DFT results

Crystal & Symmetry & Case & Functional & Mean atomic volume [Å³/atom] \\
\hline
Ga₆InP₇ & #160 & 2 GPa & GFN1-xTB (tight binding) & 22 \\
Rb2SrThSe4 & P2/m & - & r2SCAN+rVV10 & 33 \\